Computed values

At the r²SCAN level, LuCoGaO4 [Cm] shows a shortest distance from Co to its first shell of neighbours of 1.983 Å and a longest distance from Co to its first shell of neighbours of 2.316 Å.